First-principles data

Ba2PtO4 (space group I41/acd) by r²SCAN → stiffness coefficient c11 201 GPa, stiffness coefficient c12 94.9 GPa, stiffness coefficient c13 73.9 GPa, stiffness coefficient c33 169 GPa, stiffness coefficient c44 12.2 GPa, stiffness coefficient c66 79.5 GPa
Na2Mg2(C2O4)3·2H2O (space group P21/c, No. 14) by r2SCAN+rVV10 → stiffness coefficient c44 9.8 GPa, stiffness coefficient c55 12.3 GPa, stiffness coefficient c66 20.4 GPa, stiffness coefficient c15 8.8 GPa, stiffness coefficient c25 7.1 GPa, stiffness coefficient c35 4.6 GPa
Sr2IrO3 (space group Immm) by r²SCAN → stiffness coefficient c11 145 GPa, stiffness coefficient c12 54.9 GPa, stiffness coefficient c13 61.0 GPa, stiffness coefficient c22 422 GPa, stiffness coefficient c23 61.7 GPa, stiffness coefficient c33 260 GPa
CuPdRhSc (space group Pmmm, No. 47) by r²SCAN → stiffness coefficient c11 212 GPa, stiffness coefficient c12 148 GPa, stiffness coefficient c13 134 GPa, stiffness coefficient c22 225 GPa, stiffness coefficient c23 119 GPa, stiffness coefficient c33 223 GPa
Co3V2MgSb3 (space group Cc, No. 9) by r²SCAN → stiffness coefficient c44 83.2 GPa, stiffness coefficient c55 82.7 GPa, stiffness coefficient c66 77.5 GPa, stiffness coefficient c15 -8.2 GPa, stiffness coefficient c25 7.2 GPa, stiffness coefficient c35 -1.4 GPa
Ru4FeHf3 (space group P4/mmm, No. 123) by r²SCAN → stiffness coefficient c11 385 GPa, stiffness coefficient c12 127 GPa, stiffness coefficient c13 121 GPa, stiffness coefficient c33 392 GPa, stiffness coefficient c44 88.1 GPa, stiffness coefficient c66 95.7 GPa
MnAu3Zn (space group P21/m) by r²SCAN → stiffness coefficient c44 46.4 GPa, stiffness coefficient c55 44.2 GPa, stiffness coefficient c66 6.4 GPa, stiffness coefficient c15 1.1 GPa, stiffness coefficient c25 0.5 GPa, stiffness coefficient c35 0.9 GPa
CuPt6Nb (space group P4/mmm, No. 123) by r²SCAN → stiffness coefficient c11 352 GPa, stiffness coefficient c12 197 GPa, stiffness coefficient c13 215 GPa, stiffness coefficient c33 339 GPa, stiffness coefficient c44 118 GPa, stiffness coefficient c66 93.9 GPa
AlInAg2Te4 (space group I-4, No. 82) by r2SCAN+rVV10 → stiffness coefficient c11 60.4 GPa, stiffness coefficient c12 40.1 GPa, stiffness coefficient c13 41.2 GPa, stiffness coefficient c33 57.3 GPa, stiffness coefficient c44 20.8 GPa, stiffness coefficient c66 21.0 GPa
Ba3Sb (space group Pnma) by r2SCAN+rVV10 → stiffness coefficient c44 8.8 GPa, stiffness coefficient c55 13.3 GPa, stiffness coefficient c66 13.7 GPa
ZnV2 (space group Fmmm, No. 69) by r²SCAN → stiffness coefficient c44 72.4 GPa, stiffness coefficient c55 102 GPa, stiffness coefficient c66 58.6 GPa
BaCa2Rh (space group Cmcm) by r²SCAN → stiffness coefficient c44 11.4 GPa, stiffness coefficient c55 17.6 GPa, stiffness coefficient c66 13.8 GPa